DFT results

LiZr<sub>2</sub>S<sub>3</sub> in #150
functional: DFT (r2SCAN)
total magnetic moment per formula unit: 0.00 μB

AgInTe2 in I-42d
functional: r²SCAN+rVV10
total magnetic moment per formula unit: 0.00 μB

YFeOSe<sub>2</sub> in #12
functional: PBEsol+SOC
remark: another spin order may be lower
total magnetic moment per formula unit: 1.23 μB

Ti<sub>5</sub>Rh<sub>6</sub>In in #10
functional: r²SCAN+rVV10
total magnetic moment per formula unit: 0.00 μB

V47CrGa15BC16 in Pm
functional: DFT (r2SCAN)
total magnetic moment per formula unit: 0.19 μB

Na<sub>2</sub>GeS<sub>3</sub> in #41
functional: DFT (r2SCAN)
total magnetic moment per formula unit: 0.00 μB

W3Co in Pm-3n
functional: r²SCAN+rVV10
remark: another spin order may be lower
total magnetic moment per formula unit: 2.26 μB

TiSi<sub>2</sub> in #62
functional: DFT-PBE
total magnetic moment per formula unit: 0.00 μB

Zr<sub>7</sub>O<sub>8</sub>N<sub>4</sub> in #1
functional: DFT (r2SCAN)
total magnetic moment per formula unit: 0.00 μB

Bi2MgTe4 in R-3m
functional: r²SCAN+rVV10
total magnetic moment per formula unit: 0.00 μB

Tl<sub>2</sub>AgBSe<sub>4</sub> in #2
functional: r²SCAN+rVV10
total magnetic moment per formula unit: 0.00 μB

MgZn<sub>2</sub>O<sub>3</sub> in #36
functional: HSEsol
total magnetic moment per formula unit: 0.00 μB